First-principles data

With MACE-MPA-0 (machine-learned potential), we obtain for cubic Mg2 Pt1 in Fm-3m a conventional cell volume of 244.8 Å³ and a number of atoms in the cell of 12. Calculations on hexagonal La7 Ni3 in P63mc with r2SCAN meta-GGA yield a unit cell volume (20 atoms) of 571.2 Å³. Calculations on Zn4S3Se in Pm with DFT (PBEsol) yield a unit cell volume of 319.6 Å³ and a number of formula units Z of 2. Calculations on hexagonal La1 Pt5 in P6/mmm with optB88-vdW yield a cell volume V (Z = 1) of 115.2 Å³ and a volume per atom of 19.19 Å³. With DFT (PBE), we obtain for orthorhombic As1 Ga4 Sb3 in Amm2 a conventional cell volume of 455.4 Å³ and a number of formula units Z of 2. Calculations on orthorhombic O2 Si1 in Pnnm with r2SCAN meta-GGA yield a cell volume (24 atoms) of 376.1 Å³. With optB86b-vdW, we obtain for rhombohedral Ca1 Hf1 O3 in R-3 a unit cell volume (hexagonal axes, 30 atoms) of 402.4 Å³. Calculations on tetragonal Ga2 Th1 in I41/amd with r2SCAN+rVV10 yield a volume of the conventional unit cell of 263.2 Å³ and a number of formula units Z of 4. With HSE06 hybrid DFT, we obtain for PdAgCu in P3m1 a unit cell volume of 44.87 Å³ and a number of atoms in the cell of 3. Calculations on monoclinic Fe1 Sc2 in C2/m with r2SCAN meta-GGA yield a conventional cell volume of 242.0 Å³ and a number of atoms in the cell of 12. Calculations on orthorhombic Ag1 Li1 in Cmcm with r2SCAN meta-GGA yield a unit-cell volume of 132.6 Å³ and a number of formula units Z of 4. Calculations on cubic Co1 Cu1 Pt1 Ti1 in F-43m with EAM (force field) yield a volume of the conventional unit cell (Z = 4) of 216.1 Å³ and a volume per atom of 13.51 Å³. With SevenNet-l3i5 (machine-learned potential), we obtain for orthorhombic Ni3 Rh1 Si2 in Pmc21 a unit cell volume of 142.1 Å³ and a number of formula units Z of 2. Calculations on tetragonal Hf1 La4 N5 in I4 with r2SCAN meta-GGA yield a cell volume of 342.4 Å³ and a number of formula units Z of 2. With r2SCAN meta-GGA, we obtain for tetragonal Au1 Cu1 Ni2 in I-4m2 (remark: doubtful) a volume of the unit cell of 100.1 Å³, a number of atoms in the cell of 8 and a volume per atom of 12.52 Å³. With DFT-LDA, we obtain for hexagonal Ag1 Au1 Ba2 P2 in P-6m2 a conventional cell volume (6 atoms) of 145.8 Å³.